With MACE-MPA-0 (machine-learned potential), we obtain for BaMn$_2$Sn$_2$ [I4/mmm] a unit cell volume (Z = 2) of 263.4 Å³ and a volume per atom of 26.34 Å³. Calculations on InAl$_5$As$_6$ [Pmm2] with GFN1-xTB (tight binding) yield a volume of the conventional unit cell of 267.3 Å³ and a number of atoms in the cell of 12. With DFT (LDA), we obtain for Al$_4$P$_3$As [Amm2] a unit cell volume of 329.6 Å³ and a number of atoms in the cell of 16. With DFT (r2SCAN), we obtain for BaSrPt$_2$ [P$\bar{6}$m2] a volume of the unit cell (4 atoms) of 116.2 Å³.